DFT results

r2SCAN predicts that RbIO2F2 (Pca21) has an energy of the nonpolar reference structure relative to the polar phase of 98.0 meV atom⁻¹.